We ran DFT (r2SCAN) on Sc5Ga2As in Amm2 and found that its resistivity times mean free path along worst axis is 93.1 ×10⁻¹⁶ Ω m².
We ran r2SCAN+rVV10 on Cs2CeYSe4 in P-3m1 and found that its energy above hull is 5 meV/atom, its cohesive energy is 4.66 eV/atom and its density is 5.05 g/cm³.
We ran HSE06 + spin-orbit coupling on free holes in C12H12F4O8Zn in P-1 (remark: The holes are so heavy that they may hop rather than move in bands, which the calculation assumes) and found that its Seebeck coefficient at 300 K (doping 1e+18 per cm³) is 730 μV/K, its Seebeck coefficient at 300 K (doping 1e+19 per cm³) is 532 μV/K, its Seebeck coefficient at 300 K (doping 1e+20 per cm³) is 332 μV/K and its Seebeck coefficient at 300 K (doping 1e+21 per cm³) is 122 μV/K.
We ran DFT (r2SCAN) on YRhTiO5 in P21 and found that its density is 5.74 g/cm³, its energy above competing phases is 202 meV/atom and its cohesive energy is 6.15 eV/atom.
We ran DFT (r2SCAN) on Y4Pd3Au in Pmm2 and found that its elastic constant (C44) is 36.7 GPa, its elastic constant (C55) is 23.2 GPa and its elastic constant (C66) is 35.4 GPa.
When the TaCoNi (1 0 0) surface in I4mm (4.7 Å film) is calculated with PBEsol+SOC, the surface energy is 3.11 J/m².
We ran DFT (r2SCAN) on the Hf2Pt3 (1 0 1) surface in I4/mmm (terminated by Pt over Hf) and found that its work function is 4.26 eV.
We ran DFT (r2SCAN) on Hf2TiPt9 in P4/mmm and found that its interband ε2 (0.5 eV) is 18, its interband ε2 (0.75 eV) is 12, its interband ε2 (1 eV) is 19, its interband ε2 (1.25 eV) is 26, its interband ε2 (1.5 eV) is 27 and its interband ε2 (2 eV) is 38.
We ran r2SCAN + spin-orbit coupling on n-type carriers in BiGa2OF7 in Imm2 and found that its Seebeck coefficient at 300 K (doping 1e+18 per cm³) is -668 μV/K, its Seebeck coefficient at 300 K (doping 1e+19 per cm³) is -470 μV/K, its Seebeck coefficient at 300 K (doping 1e+20 per cm³) is -278 μV/K and its Seebeck coefficient at 300 K (doping 1e+21 per cm³) is -112 μV/K.
When ordered KZr0.5Ti0.5O3 in Cm (1 + 1 superlattice) is calculated with LAK (remark: doubtful: it includes the strain energy of another functional's geometry), the formation energy is -2.70 eV per atom.
When n-type carriers in ordered Mg0.5Cd0.5Te in Pmn21 is calculated with HSE06 + spin-orbit coupling, the highest power factor over relaxation time (with a coefficient of at least 100 microvolt per K, 900 K) is 7.8 ×10¹⁰ W/(m K² s).
When Cs2ZnCl3F2 in Amm2 is calculated with hybrid DFT (HSE06), the formation energy is -1.76 eV per atom.
We ran DFT (r2SCAN) on RhPtIn in P63/mmc and found that its states at Fermi level with spin-orbit coupling is 0.70 per eV per atom.
We ran DFT (r2SCAN) on V4Ir2CN in P-3m1 and found that its resistivity times mean free path along worst axis is 17.7 ×10⁻¹⁶ Ω m².
When Pm-3m RuAl(110) on P63mc CuI(10-10) is calculated with r2SCAN+rVV10 with HSE06 band edges (remark: this method failed a lab check: a barrier's change between two metals on one substrate), the electron barrier is 2.07 eV and the hole barrier is 0.52 eV.
When CeAu2Si2 in I4/mmm is calculated with DFT (r2SCAN), the formation energy is -0.64 eV per atom.